r2SCAN meta-GGA predicts that AgHgVO$_{4}$ in C2, no. 5 has a m$_{e}$* of 1.50 m₀.
r2SCAN meta-GGA predicts that ZrRuIrGa in F$\bar{4}$3m, no. 216 has a C$_{11}$ of 359 GPa, a C$_{12}$ of 154 GPa and a C$_{44}$ of 109 GPa.
r2SCAN meta-GGA predicts that Rb$_{2}$TaPd$_{3}$S$_{6}$ in Fmmm, no. 69 has a Pd 4d projected DOS at the Fermi level (states/eV per Pd atom) of 0.53, a Ta 5d projected DOS at the Fermi level (states/eV per Ta atom) of 0.58 and a S 3p projected DOS at the Fermi level (states/eV per S atom) of 0.42.
r²SCAN+U and HSE06 predicts that Ag$_{2}$MnF$_{6}$ in C2/m, no. 12 (remark: has imaginary modes) has a maximum polar LO phonon wavenumber of 663 cm⁻¹.
HSE06 hybrid DFT predicts that (001)-oriented IrSi contact on (111)-oriented silicon, with carbon substituted for silicon at the interface (1.3·10¹⁴ at./cm²) (remark: another sort of site lies lower; the contact is strongly strained; an idealized interface; the same calculation in r2SCAN failed its lab check) has an interface segregation energy E$_{seg}$ with respect to bulk Si of -0.68 eV, a segregation energy from bulk IrSi of -3.44 eV and a partition energy ΔE$_{part}$ (IrSi − Si) of 2.75 eV.
r2SCAN meta-GGA predicts that monoclinic Lu$_{2}$O$_{3}$ in C2/m, no. 12 has an electron occupation of the 5d subshell per lutetium atom of 1.2, a lutetium 5d band centre (filled states only, valence band top at zero) of -2.68 eV, an electron occupation of the 4f subshell per lutetium atom of 14, a lutetium 4f band centre (filled states only, valence band top at zero) of -1.75 eV, an electron occupation of the 2p subshell per oxygen atom of 4.9 and an oxygen 2p band centre (filled states only, valence band top at zero) of -2.09 eV.
optB86b-vdW gives LiNCO in R-3 (remark: doubtful: it includes the strain energy of another functional's geometry) a formation energy per atom of -0.32 eV per atom.
r2SCAN meta-GGA predicts that CaP$_{2}$S$_{6}$ in C2/c, no. 15 (at a temperature of 600 K) has a cubic force at classical thermal amplitudes (% of harmonic) of 24, a four-phonon share of heat-carrying phonon scattering in per cent of 26 and a coherence contribution to lattice thermal conductivity in percent of 43.
GW (G0W0@PBE) predicts that Ca$_{2}$HgO$_{2}$Cl$_{2}$ in C2/m, no. 12 has a calculated minimum direct band gap of 5.625 eV.
r²SCAN with HSE06 band edges predicts that N$_\text{O}$ in LuY$_{3}$O$_{6}$ in C2, no. 5 (crystallographic site 4c, frac. coords. [0.14, 0.38, 0.26]) (remark: further charges may be stable) has a zero-phonon line for electron capture in charge state 0 of 3.18 eV, a lattice relaxation energy for electron capture by the 0 charge state of 1.10 eV, a mean energy of the phonons coupled to electron capture by a center of charge 0 of 50 meV, a lower bound on the HR factor for electron capture at charge 0 of 22.0 and an emission peak energy for radiative electron capture in charge state 0 of 2.08 eV.
r2SCAN meta-GGA gives CuBe$_{4}$Zn$_{3}$P$_{5}$ in Imm2, no. 44 a formation energy per atom of -0.26 eV per atom.
r2SCAN meta-GGA predicts that Sr$_{2}$NCl in R$\bar{3}$m, no. 166 (at a temperature of 600 K) has a single-grain lattice thermal conductivity κ$_{l}$ (a axis, 100 nm grain) of 2.1 W/(m·K), a lattice contribution to the thermal conductivity along b within one grain of size 100 nm of 2.1 W/(m·K) and a single-grain lattice thermal conductivity κ$_{l}$ (c axis, 100 nm grain) of 0.99 W/(m·K).
r2SCAN meta-GGA predicts that the (100) surface of HgCdTe2 in Pbam has a γ$_{surf}$ of 0.10 J/m².
r²SCAN+U gives LiVO(CO$_{3}$) in P2$_{1}$/c, no. 14 a ΔE$_{hull}$ of 41 meV per atom and a calculated density of 3.33 g/cm3.
r²SCAN+U predicts that a configurationally random alloy of Ni$_{0.25}$Cu$_{0.75}$Nb$_{2}$O$_{6}$ in Pbcn, no. 60 has an atomic volume of 11.3 Å^3/atom.
HSE06+SOC predicts that a sheet of W2S3Te (remark: doubtful) has a VBM depth below vacuum of 5.97 eV.